We ran DFT (r2SCAN) on RuAsSe in P21/c and found that its mean atomic volume is 18 Å³/atom.

When MgTe2(100) on a t-HfO2(001) substrate is calculated with r2SCAN+rVV10, the work of separation (WoS) is 0.67 J m⁻², the closest atomic contact across the interface is 2.05 Å and the interface dipole barrier is 0.23 eV.

We ran r2SCAN+SOC on FeNi3Pd12 in P4/mmm and found that its orbital moment of Fe for c-axis magnetisation is 0.054 μ_B and its orbital magnetic moment of iron with spins along the a axis is 0.053 μ_B.

We ran GW (G0W0@r2SCAN) on SrBPO5 in P3121 and found that its calculated bandgap energy is 9.0 eV.

We ran DFT (r2SCAN) on YPd4Si2 in P42/mnm and found that its average atomic basin volume of yttrium from Bader analysis is 14.8 Å³, its average atomic basin volume of palladium from Bader analysis is 18.0 Å³ and its average atomic basin volume of silicon from Bader analysis is 13.5 Å³.

When Ba2YbCu4O8 in Cmmm is calculated with DFT (r2SCAN), the magnetization M is 0.0 μB/atom.

When CrV2WN4 in P-6m2 (uniaxial [0001] strain of -1.5%) is calculated with SOGGA, the mean density of states in a window of roughly ±0.2 eV centred on EF is 0.518 states/eV per atom, the strain energy Es is 5.209 meV per atom and the applied uniaxial stress (σ > 0 for tension) is -12.62 GPa.

When MgPdAg14 in Amm2 is calculated with DFT (r2SCAN), the electronic density of states at the Fermi level N(EF) is 0.21 per eV per atom.

We ran r2SCAN+rVV10 on WC(10-10) on a GaGeTe(0001) substrate and found that its closest atomic contact across the interface is 3.21 Å and its interface dipole barrier is 0.654 eV.

When ordered MgSe0.5Te0.5 in P3m1 (-1.5% biaxial strain parallel to (0001), zero out-of-plane strain) is calculated with QSGW, the calculated smallest direct gap is 3.747 eV.

When LiC5H3O2N4·2H2O in P1 is calculated with r2SCAN+rVV10, the ΔEf is -0.7 eV/atom.

We ran AM05 on Li2CuVS3Se in Cm and found that its ΔEf is -0.9 eV/atom.

When a dilute Cl solute in ZnHf4N3 in P63/mmc is calculated with DFT (r2SCAN), the heat of solution of chlorine on the nitrogen sublattice is 1.38 eV, the solution energy of Cl on the N site at saturation is 3.97 eV and the relaxation volume of Cl on the N site is 7.8 Å³.

When VF4 in P21/c is calculated with vdW-DF2, the calculated bandgap energy is 0.6 eV.

We ran r2SCAN+rVV10 shifted to the HSE06 gap on Rb3La3US8 in R-3m and found that its calculated onset–gap separation (E_onset − E_gap) is 0.04 eV, its absorption threshold for vertical transitions at α = 10 μm⁻¹ is 4.78 eV, its α at 589 nm (direct transitions only) is 0.00 per μm and its theoretical maximum power conversion efficiency of a 0.5 μm thick solar cell from direct absorption is 6.8 %.

When TiMo3Fe8 in P3m1 is calculated with DFT (r2SCAN), the Vzz at the Ti nucleus is 0.39 ×10²¹ V/m², the electric field gradient asymmetry η at the titanium nucleus is 0.00, the Ti quadrupolar coupling constant CQ (absolute value) is 2.32 MHz and the highest Ti NQR frequency is 0.497 MHz.

When Ca3Pt3Al in Cmcm is calculated with DFT (r2SCAN), the calculated bandgap energy is 0.0 eV.

We ran DFT (r2SCAN) on Zr2N2S in P-3m1 and found that its magnetization M is 0.0 μB/atom.

When TlSrUBr6 in P-31c is calculated with r2SCAN+U, the mn* parallel to the (001) plane is 2.4 m_0 and the me* along c is 3.3 m_0.

When interstitial O (O_i) in Sc11Nb3O24 in P1 (growth conditions most conducive to defect formation) is calculated with r2SCAN with HSE06 band edges, the defect formation enthalpy with the Fermi energy at midgap is 1.29 eV.

We ran r2SCAN+rVV10 on the (100) surface of CrO2F2 in P21/c (ending in O over O and Cr) and found that its surface formation energy is 0.1 J m⁻².

We ran DFT (r2SCAN) on Mn2Pt9Sn in P4/mmm and found that its magnitude of ms(Mn) with SOC is 4.08 μ_B and its total spin magnetization with SOC is 9.41 μB per formula unit.

We ran DFT (PBEsol) on ilmenite-type LiAsO3 in R-3 (remark: without LO-TO splitting) and found that its highest optical phonon frequency at Γ is 714 1/cm.

We ran DFT (r2SCAN) on Y2RuIn3 in P63/mmc and found that its ΔEf is -0.5 eV/atom.